Calculated properties

Compound & Symmetry & Method & Remark & Result \\
\hline
Ac5Ru2O12 & C2/m & DFT-r2SCAN & - & unit-cell volume (38 atoms) 631.2 Å³ \\
BiTe & Fm-3m & r2SCAN+rVV10 & - & cell volume V 266.0 Å³; number of atoms in the cell 8 \\
GaAlInN3 & P3m1 & DFT-r2SCAN & - & cell volume 60.58 Å³; number of formula units Z 1 \\
InAl4P3As2 & Imm2 & DFT-r2SCAN & - & cell volume 448.3 Å³; number of formula units Z 2 \\
Zr2VCr & R-3m & DFT-r2SCAN & doubtful & cell volume (hexagonal axes, 24 atoms) 455.2 Å³ \\
CdHg2S2Se & R3m & GAM & - & volume of the conventional unit cell (hexagonal axes) 526.9 Å³; number of atoms in the cell 18 \\
YNiSb & F-43m & DFT (LDA) & - & conventional cell volume (Z = 4) 238.3 Å³ \\
ScTe2 & P-3m1 & r2SCAN+D4 & - & volume of the conventional unit cell (Z = 1) 91.44 Å³ \\
Au3Cu3Sn2 & Amm2 & DFT (LDA) & - & unit cell volume (Z = 2) 257.7 Å³; volume per atom 16.11 Å³ \\
NaNO2 & Imm2 & MS-B86bl & - & unit cell volume 115.9 Å³; number of formula units Z 2 \\
Th2AmAs3 & Immm & r2SCAN+rVV10 & - & unit cell volume 323.4 Å³; number of atoms in the cell 12 \\
Ni3Si & P63/mmc & DFT-r2SCAN & - & conventional cell volume 83.36 Å³; number of formula units Z 2 \\
Tl2HgGeTe4 & I-42m & DFT-r2SCAN & - & cell volume 525.8 Å³; number of formula units Z 2 \\
Ruddlesden-Popper Sr2HfO4 & I4/mmm & PET-OMat-S (machine-learned potential) & - & volume of the unit cell 217.0 Å³; number of atoms in the cell 14 \\
LaAl & Cmcm & r2SCANh & - & volume of the conventional unit cell 425.0 Å³; number of formula units Z 8; volume per atom 26.56 Å³ \\
oxide argyrodite Li6PO5Br & - & DFT-r2SCAN & - & cell volume V 566.1 Å³; number of formula units Z 4; volume per atom 10.89 Å³ \\